Task: estimate the DFT (r2SCAN) result for ZrTc (space group Pm$\bar{3}$m).
Answer: cell volume V 35.22 Å³, number of formula units Z 1 and volume per atom 17.61 Å³

Q: What does MACE-MPA-0 (machine-learned potential) give for SrMnWO6 (space group P312)?
A: The cell volume V is 126.2 Å³ and the number of atoms in the cell is 9.

Q: What does DFT (r2SCAN) give for KLiTa2O6 (space group R3m)?
A: The cell volume V (hexagonal axes) is 461.3 Å³ and the number of formula units Z is 3.

Q: What does PET-OMat-S (machine-learned potential) give for Cu$_2$Ag (space group I4/mmm)?
A: The cell volume V (Z = 2) is 82.99 Å³.

Task: estimate the r²SCAN+rVV10 result for Mg$_2$V$_3$O$_6$ (space group C2/m).
Answer: cell volume V 217.4 Å³ and number of atoms in the cell 22

Task: estimate the DFT (r2SCAN) result for Zr$_3$Al$_2$Si (space group C2/c).
Answer: cell volume V (24 atoms) 461.3 Å³

Q: What does DFT (r2SCAN) give for MgRuAl$_{11}$ (space group C2/m)?
A: The cell volume V is 427.4 Å³ and the number of atoms in the cell is 26.

Q: What does DFT (PBE) give for HfTaMo$_2$ (space group Fm$\bar{3}$m)?
A: The cell volume V (16 atoms) is 280.5 Å³ and the volume per atom is 17.53 Å³.

Task: estimate the PET-OMat-S (machine-learned potential) result for Zr3TiCu2Au6 (space group I4mm).
Answer: cell volume V (24 atoms) 427.1 Å³ and volume per atom 17.80 Å³

Task: estimate the DFT (PBE) result for Ru$_4$Ge$_3$Pb (space group R3).
Answer: cell volume V (hexagonal axes) 380.1 Å³ and number of formula units Z 3

Task: estimate the DFT (r2SCAN) result for Y$_4$In$_3$SnN$_4$ (space group P4/nmm).
Answer: cell volume V (Z = 2) 454.8 Å³

Q: What does DFT (r2SCAN) give for BaGeSe$_2$ (space group Pbcm)?
A: The cell volume V is 511.2 Å³, the number of atoms in the cell is 16 and the volume per atom is 31.95 Å³.

Q: What does DFT (r2SCAN) give for Be$_6$BN$_4$ (space group R3m)?
A: The cell volume V (hexagonal axes, Z = 6) is 446.2 Å³.

Q: What does r²SCAN+rVV10 give for KTlPb (space group Imma)?
A: The cell volume V (12 atoms) is 400.8 Å³.

Task: estimate the DFT (r2SCAN) result for B$_4$AlNP$_4$ (space group R3m).
Answer: cell volume V (hexagonal axes, Z = 3) 347.3 Å³

Task: estimate the DFT (r2SCAN) result for Li$_2$Cu$_3$SiP (space group Cmcm).
Answer: cell volume V (28 atoms) 393.7 Å³